Computed values

With G0W0 with the Bethe-Salpeter equation (from r²SCAN), we obtain for Cs4Mg3F10 (#64) a calculated optical bandgap at the G0W0/BSE level of 9.43 eV, a G0W0-BSE energy of the first direct exciton of 9.46 eV and a calculated Eb of the optical-gap exciton of 1.41 eV.
With AMSET (r²SCAN's bands fitted to HSE06's, without spin-orbit coupling), we obtain for TiO2(B) (temperature: 300, bands: hse06, carriers: holes, doping: 19) a Seebeck coefficient calculated with AMSET at 300 K and a hole concentration of 10¹⁹ cm⁻³ of 517 μV K⁻¹, a p-type PF_max (AMSET, 300 K) of 26.6 μW/(cm K²), a peak thermoelectric power factor (PF) for holes along the most favorable axis calculated with AMSET at 300 K of 38.8 μW/(cm K²), a ratio of the maximum p-type power factor along the best axis to the worst-axis power factor at the same carrier concentration (AMSET, 300 K) of 2.1 and a peak p-type ZT at 300 K with an assumed lattice thermal conductivity of 0.59.
Calculations on Y2Mg3Pb3 (#193) with r2SCAN meta-GGA yield a calculated Eg of 0.00 eV.
Calculations on Ti5BSb3 (#193) with r2SCAN meta-GGA yield a Drude plasma energy ħΩ_p of 2.17 eV, a root-mean-square Fermi velocity of 2.93 ×10⁵ m/s, a λ × ρ0 of 31.9 ×10⁻¹⁶ Ω m², an ωp,min of 2.09 eV, a largest intraband plasma frequency of 2.32 eV and a best-axis ρλ of 27.7 ×10⁻¹⁶ Ω m².
Calculations on AgPdSe3 (#12) with r2SCAN meta-GGA yield a 400–700 nm absorption cross section per volume of a sphere in water in the small-particle limit of 24 μm²/μm³ and a 700–1350 nm absorption cross section per volume of a sphere in water in the small-particle limit of 5.3 μm²/μm³.
Calculations on Ba3CdTa2O9 (P-3m1) with r²SCAN with spin–orbit coupling yield an electronic band gap at the r2SCAN+SOC level of 3.96 eV.
With r2SCAN meta-GGA, we obtain for MgPt4CuGa2 (#166) a spectral width of the hyperbolic regime of 0.00 eV and an average imaginary part of the interband relative permittivity (800–2500 nm) of 16.
Calculations on YMgZn (P-62m) with r2SCAN meta-GGA yield a stiffness matrix element C11 of 90.2 GPa, a stiffness matrix element C12 of 31.3 GPa, a stiffness matrix element C13 of 54.5 GPa, a stiffness matrix element C33 of 67.1 GPa and a stiffness matrix element C44 of 58.7 GPa.